First-principles data

Calculations on Y3RhSn3 (C2/m) with DFT (r2SCAN) yield a N(E_F) including spin-orbit coupling of 0.58 per eV per atom. With DFT (r2SCAN), we obtain for tetragonal IrNi4Y2As3 (P-4m2) a N(E_F) including spin-orbit coupling of 0.79 per eV per atom. With DFT (r2SCAN), we obtain for tetragonal Ga4CuIr3Sr2 (P-4m2) a N(E_F) including spin-orbit coupling of 0.45 per eV per atom. With DFT (r2SCAN), we obtain for Mo3CoPtN (P213) a N(E_F) including spin-orbit coupling of 0.73 per eV per atom. Calculations on tetragonal Pt6NbMg (P4/mmm) with DFT (r2SCAN) yield a N(E_F) including spin-orbit coupling of 0.51 per eV per atom and a cohesive energy including spin-orbit coupling of 5.58 eV per atom. With DFT (r2SCAN), we obtain for monoclinic AuPd3Ba3 (C2/m) a N(E_F) including spin-orbit coupling of 0.31 per eV per atom. With r2SCAN+rVV10, we obtain for Hg2GeSiAs4 (I-4) a N(E_F) including spin-orbit coupling of 0.001 per eV per atom. Calculations on orthorhombic SrSb2 (Cmm2) with r2SCAN+rVV10 yield a N(E_F) including spin-orbit coupling of 0.21 per eV per atom. Calculations on Ta5Nb4Rh (P4/mmm) with DFT (r2SCAN) yield a N(E_F) including spin-orbit coupling of 1.12 per eV per atom and a cohesive energy including spin-orbit coupling of 6.94 eV per atom. Calculations on Hf4CoCu (P4/mmm) with DFT (r2SCAN) yield a N(E_F) including spin-orbit coupling of 0.64 per eV per atom and a cohesive energy including spin-orbit coupling of 5.63 eV per atom. With DFT (r2SCAN), we obtain for hexagonal GaAuSr (P-6m2) a N(E_F) including spin-orbit coupling of 0.53 per eV per atom. Calculations on monoclinic Pt6La2Si (C2/m) with DFT (r2SCAN) yield a N(E_F) including spin-orbit coupling of 0.36 per eV per atom and a cohesive energy including spin-orbit coupling of 5.84 eV per atom. Calculations on BaCaPtAl (R3m) with r2SCAN+rVV10 yield a N(E_F) including spin-orbit coupling of 0.75 per eV per atom. With DFT (r2SCAN), we obtain for Ta5Ru6Al (Immm) a N(E_F) including spin-orbit coupling of 0.63 per eV per atom and a cohesive energy including spin-orbit coupling of 6.99 eV per atom.